GeSi₁₅ (No. 2) by r²SCAN → energy separation between the two highest valence bands 0.00 eV
Ba₂F₂O₂ (No. 12) by r²SCAN → energy separation between the two highest valence bands 0.03 eV
Cl₈Ga₂Hg (No. 12) by r2SCAN+rVV10 → energy separation between the two highest valence bands 0.00 eV
C₁₆H₂₆Cl₂N₂O₁₆ (No. 2) by r2SCAN+rVV10 → energy separation between the two highest valence bands 0.45 eV
Rb7O2I3 (Cmmm) by r2SCAN+rVV10 → energy separation between the two highest valence bands 0.02 eV
Ag2AlAsSe4 (I-4) by r2SCAN+rVV10 → energy separation between the two highest valence bands 0.72 eV
defect chalcopyrite mercury indium selenide by r2SCAN+rVV10 → energy separation between the two highest valence bands 0.00 eV
O₇SnSrTa₂ (No. 119) by r²SCAN → energy separation between the two highest valence bands 1.97 eV